First-principles data

amorphous (SnO2)0.77(ZrO2)0.23 / r²SCAN+rVV10 (remark: a learned potential made the glass) / Cahill-Pohl minimum thermal conductivity at room temperature: 0.98 W/mK / high-temperature k_min from the Cahill model: 1.1 W/mK / speed of sound (longitudinal): 5.42 km/s / transverse sound velocity vt: 2.77 km/s
amorphous Ge28Sb5Te24Se43 (at.%) / r²SCAN+rVV10 (remark: a learned potential made the glass; its conductivities tend to be high) / Cahill-Pohl minimum thermal conductivity at room temperature: 0.26 W/mK / high-temperature k_min from the Cahill model: 0.26 W/mK / speed of sound (longitudinal): 2.26 km/s / transverse sound velocity vt: 1.23 km/s
amorphous In2O3–Ga2O3–SnO2 (57.1 mol% In2O3, 33.3 mol% Ga2O3, 9.5 mol% SnO2) / r²SCAN+rVV10 (remark: a learned potential made the glass) / Cahill-Pohl minimum thermal conductivity at room temperature: 0.94 W/mK / high-temperature k_min from the Cahill model: 1.0 W/mK / speed of sound (longitudinal): 5.08 km/s / transverse sound velocity vt: 2.56 km/s
amorphous ZnO–In2O3 (75 mol% ZnO, 25 mol% In2O3) / r²SCAN+rVV10 (remark: a learned potential made the glass) / Cahill-Pohl minimum thermal conductivity at room temperature: 0.89 W/mK / high-temperature k_min from the Cahill model: 0.99 W/mK / speed of sound (longitudinal): 4.94 km/s / transverse sound velocity vt: 2.41 km/s
amorphous Si0.72Ba0.19Mg0.09O0.545N0.784 / r²SCAN+rVV10 (remark: a learned potential made the glass) / Cahill-Pohl minimum thermal conductivity at room temperature: 1.1 W/mK / high-temperature k_min from the Cahill model: 1.3 W/mK / speed of sound (longitudinal): 6.25 km/s / transverse sound velocity vt: 3.49 km/s